Q: What does r2SCAN with HSE06 band edges give for interstitial H in MgGeP2 (space group I-42d)?
A: The ZPL for capture of a valence-band hole (initial charge state -1) is 1.22 eV and the Franck–Condon relaxation energy on hole trapping by the -1 charge state is 0.90 eV.

Q: What does r2SCAN+rVV10 with HSE06 band edges give for Sb replacing Se in Sr₂Ge₂Se₅ (space group P2₁/c) (Wyckoff position 4e at (0.1, 0.09, 0.94))?
A: The ZPL for capture of a valence-band hole (initial charge state -1) is 1.20 eV, the Franck–Condon relaxation energy on hole trapping by the -1 charge state is 0.29 eV, the avg. phonon energy (h⁺ capture at q = -1) is 20 meV, the lower bound on the HR factor for hole capture at charge -1 is 14.6, the classical barrier ΔE_b for non-radiative hole capture in the -1 charge state is 0.72 eV and the peak emission energy E_em for hole capture at charge -1 (if radiative) is 0.91 eV.

Q: What does r2SCAN with HSE06 band edges give for Al replacing Ti in Ti₃O₃N₂ (space group Cm) (site at 0 0 0, multiplicity 2, Wyckoff letter a) (remark: further charges may be stable)?
A: The zero-phonon energy for electron capture at a centre of charge 0 is 2.58 eV, the structural relaxation energy after a defect of charge 0 captures an electron is 0.75 eV, the avg. phonon energy (e⁻ capture at q = 0) is 67 meV, the lower-bound estimate of the Huang–Rhys parameter S for electron trapping in charge state 0 is 11.1, the classical activation energy for non-radiative electron capture by a centre of charge 0 is 1.12 eV and the PL band maximum ħω_max for radiative capture of a CBM electron in charge state 0 is 1.83 eV.

Q: What does r2SCAN with HSE06 band edges give for a vacant Mo site in double perovskite Sr₂MgMoO₆ (space group I4/m) (remark: further charges may be stable)?
A: The ZPL for capture of a valence-band hole (initial charge state -2) is 1.94 eV.

Task: estimate the DD-RSH-CAM result for Ga on Si's site in β-Si3N4 (space group P63/m) (remark: further charges may be stable).
Answer: zero-phonon energy for electron capture at a centre of charge 0 5.46 eV, structural relaxation energy after a defect of charge 0 captures an electron 1.03 eV, avg. phonon energy (e⁻ capture at q = 0) 85 meV, lower-bound estimate of the Huang–Rhys parameter S for electron trapping in charge state 0 12.1, classical activation energy for non-radiative electron capture by a centre of charge 0 4.79 eV and PL band maximum ħω_max for radiative capture of a CBM electron in charge state 0 4.43 eV

Task: estimate the r2SCAN with HSE06 band edges result for Cr on Cu's site in 2H-CuAlO2 (space group P63/mmc).
Answer: zero-phonon energy for electron capture at a centre of charge +1 2.05 eV, structural relaxation energy after a defect of charge +1 captures an electron 0.24 eV, avg. phonon energy (e⁻ capture at q = +1) 97 meV, lower-bound estimate of the Huang–Rhys parameter S for electron trapping in charge state +1 2.5, classical activation energy for non-radiative electron capture by a centre of charge +1 3.36 eV and PL band maximum ħω_max for radiative capture of a CBM electron in charge state +1 1.81 eV

Q: What does r2SCAN with HSE06 band edges give for S replacing F in PbCl2-type CaF₂ (Wyckoff 4c, x = 0.48, y = 0.25, z = 0.84) (remark: further charges may be stable)?
A: The zero-phonon energy for electron capture at a centre of charge 0 is 5.37 eV, the structural relaxation energy after a defect of charge 0 captures an electron is 1.43 eV, the avg. phonon energy (e⁻ capture at q = 0) is 48 meV, the lower-bound estimate of the Huang–Rhys parameter S for electron trapping in charge state 0 is 29.8, the classical activation energy for non-radiative electron capture by a centre of charge 0 is 2.70 eV and the PL band maximum ħω_max for radiative capture of a CBM electron in charge state 0 is 3.94 eV.

Task: estimate the r2SCAN with HSE06 band edges result for N on O's site in Li4WO5 (space group P-1) (site 2i at 0.17 0.81 0.57).
Answer: zero-phonon energy for electron capture at a centre of charge 0 3.37 eV, structural relaxation energy after a defect of charge 0 captures an electron 1.46 eV, avg. phonon energy (e⁻ capture at q = 0) 69 meV, lower-bound estimate of the Huang–Rhys parameter S for electron trapping in charge state 0 21.3 and PL band maximum ħω_max for radiative capture of a CBM electron in charge state 0 1.91 eV

Task: estimate the r2SCAN+rVV10 with HSE06 band edges result for C on P's site in SrPTe3 (space group P21/c).
Answer: zero-phonon energy for electron capture at a centre of charge 0 1.32 eV, structural relaxation energy after a defect of charge 0 captures an electron 0.18 eV, avg. phonon energy (e⁻ capture at q = 0) 18 meV, lower-bound estimate of the Huang–Rhys parameter S for electron trapping in charge state 0 10.2, classical activation energy for non-radiative electron capture by a centre of charge 0 1.74 eV and PL band maximum ħω_max for radiative capture of a CBM electron in charge state 0 1.13 eV

Q: What does r2SCAN with HSE06 band edges give for an O self-interstitial in NaTa₃O₈ (space group Ibam)?
A: The zero-phonon energy for electron capture at a centre of charge +2 is 3.18 eV and the structural relaxation energy after a defect of charge +2 captures an electron is 3.01 eV.

Task: estimate the r2SCAN with HSE06 band edges result for a vacant O site in Na₂MgSi₅O₁₂ pyroxene (4g site at (0.32, 0.02, 0.62)).
Answer: ZPL for capture of a valence-band hole (initial charge state -1) 6.17 eV, Franck–Condon relaxation energy on hole trapping by the -1 charge state 1.45 eV, avg. phonon energy (h⁺ capture at q = -1) 76 meV, lower bound on the HR factor for hole capture at charge -1 18.9, classical barrier ΔE_b for non-radiative hole capture in the -1 charge state 3.86 eV and peak emission energy E_em for hole capture at charge -1 (if radiative) 4.73 eV

Q: What does r2SCAN with HSE06 band edges give for a vacant Zn site in Zn₃BeSe₄ (space group P4̄3m) (remark: further charges may be stable)?
A: The zero-phonon energy for electron capture at a centre of charge -1 is 1.86 eV, the structural relaxation energy after a defect of charge -1 captures an electron is 0.37 eV, the avg. phonon energy (e⁻ capture at q = -1) is 32 meV, the lower-bound estimate of the Huang–Rhys parameter S for electron trapping in charge state -1 is 11.5, the classical activation energy for non-radiative electron capture by a centre of charge -1 is 1.49 eV and the PL band maximum ħω_max for radiative capture of a CBM electron in charge state -1 is 1.49 eV.